DFT results

Cu2HfTe2Se (C2/m, #12), N_{Te}, 4i site at (0.42, 0, 0.63)
functional: DD-RSH-CAM
E(0/1-) - E_VBM: 0.02 eV
E_CBM - E(0/1-): 0.97 eV

BiTeI (bismuth tellurium iodide) (P21/m, #11), Mn_{Bi}
functional: DD-RSH-CAM
E(0/1-) - E_VBM: 0.18 eV
E_CBM - E(0/1-): 1.63 eV